Computed values

AM05 run on MnFeNi₄Ga₂ [P4/mmm, #123] finished: total spin moment per formula unit = 7.58 μB
PBE+D3(BJ) run on NbReSSe₃ [P3m1, #156] finished: net magnetic moment = 0.18 μB/formula unit
r2SCAN run on Tl₂HfSe₃ [P2₁/m, #11] finished: total spin moment per formula unit = 0.00 μB
r2SCAN run on Cr₂GeC [R3̄m, #166] finished: magnetic moment = 0.00 μB/formula unit
r2SCAN run on UBN [Cmcm] finished: total spin moment per formula unit = 0.00 μB
r2SCAN run on Zn₄In₂O₇ [P6₃/mmc, #194] finished: total spin moment per formula unit = 0.00 μB
HSEsol run on BiGa₂S₄ [P4/nnc, #126] finished: net moment per formula unit = 0.00 μB
r²SCAN+rVV10 run on Zn2Co2N [P4/mmm] (remark: other calculations of this phase find no net moment) finished: magnetic moment = 1.74 μB per formula unit
r2SCAN run on Cr₆C [C2/m, #12] finished: net magnetic moment = 1.89 μB per formula unit
r²SCAN+rVV10 run on Yb₂Th₃ [P3̄m1, #164] finished: magnetic moment per formula unit = 0.00 μB
r2SCAN run on Ag2MgGeTe4 [I-4] finished: total magnetic moment = 0.00 μB/formula unit
r2SCAN run on EuPtGe [P213] finished: magnetic moment per formula unit = 6.96 μB
r2SCAN run on CuZnGeO₄ [Pccm, #49] finished: net magnetic moment per formula unit = 0.00 μB
TM run on KRuBi₂O₆ [R3, #146] (remark: another spin order may be lower) finished: magnetic moment = 2.97 μB/formula unit
r²SCAN+rVV10 run on PbCl₂ [Pca2₁, #29] finished: total magnetic moment per formula unit = 0.00 μB
r2SCAN run on Y₃Nb₂Si₃ [P6₃/mcm, #193] (remark: the magnetic order is undecided) finished: magnetic moment per formula unit = 0.29 μB
MS2 run on Heusler Ni₂HfAl finished: magnetic moment per formula unit = 0.00 μB
r²SCAN+SOC run on UNiBi₂ [P4/nmm, #129] (remark: not the ground state) finished: total magnetic moment = 2.08 μB per formula unit
r²SCAN+rVV10 run on Zr₂Ni₂GaSb [I4̄2d, #122] finished: magnetic moment per formula unit = 0.00 μB
r2SCAN run on BaPuF6 [C2] (remark: the magnetic order is undecided) finished: net magnetic moment per formula unit = 4.0 μB
PBE run on Ir2CuSn [Fm-3m] finished: net magnetic moment = 0.00 μB per formula unit
r²SCAN+rVV10 run on WZ GaAs finished: total spin moment = 0.00 μB/formula unit
r2SCAN run on NaLi2ZnF6 [C2/c] finished: net magnetic moment = 1.0 μB per formula unit
r²SCAN+U run on Tl2Cu3PdF12 [C2] finished: magnetic moment = 0.00 μB per formula unit
r²SCAN+rVV10 run on SrCoGe3 [I4mm] finished: net magnetic moment = 0.00 μB/formula unit
r²SCAN+U run on NiCr₃O₆ [R3, #146] finished: magnetic moment = 0.00 μB per formula unit
r2SCAN run on AuCrTe₂ [P3̄m1, #164] (remark: not the ground state) finished: magnetic moment per formula unit = 3.23 μB
r2SCAN run on Fe₂CoNi [Pmmm, #47] finished: magnetic moment = 8.65 μB/formula unit
r2SCAN run on La2Cd2(CN2)5 [C2/m] finished: total spin moment = 0.00 μB/formula unit
r²SCAN+U run on Cu₂MoO₄ [P2/c, #13] finished: total spin moment = 0.00 μB/formula unit
r²SCAN+rVV10 run on KLiReBr6 [P-31c] finished: net magnetic moment = 0.00 μB/formula unit
r2SCAN run on Ti₅Fe₆Ga [Cmmm, #65] finished: net moment = 0.00 μB per formula unit